* intermetallic Pt2Al3 in P63/mmc, no. 194: r2SCAN-L conventional cell volume (Z = 2) 171.0 Å³
* intermetallic Ca2Zn2In in Immm, no. 71: r2SCAN+SOC conventional cell volume 241.3 Å³, number of formula units Z 2, volume per atom 24.13 Å³
* intermetallic VRh4Pt4 in I4/mmm, no. 139: r²SCAN conventional cell volume 256.7 Å³, number of formula units Z 2, volume per atom 14.26 Å³
* cobalt scandium fluoride (Co2Sc3F15) in Pm, no. 6: r2SCAN+U conventional cell volume 318.2 Å³, number of formula units Z 1, volume per atom 15.91 Å³